First-principles data

Ga0.75P0.25N in P63mc, random alloy / DFT (r2SCAN) (remark: The cell didn't keep the structure that is given, since its atoms moved up to 1.6 Å from their sites, so its values are those of a distorted form) / V/N 11.6 Å³/atom